Calculated properties

CCSD(T) embedded in RPA+ run on θ-Al2O3, diffusion of oxygen-site nitrogen via oxygen vacancies, +1 charge state (remark: r2SCAN's value in the smaller cell, where this and the later corrections are taken, differs from the larger cell's by 0.28 eV; this method missed its lab check) finished: ΔE_m ([0 1 0] direction) = 3.01 eV
r2SCAN meta-GGA run on anatase TiO2, Ag_{i} migration, +1 charge state finished: 3D migration energy barrier E_m = 0.83 eV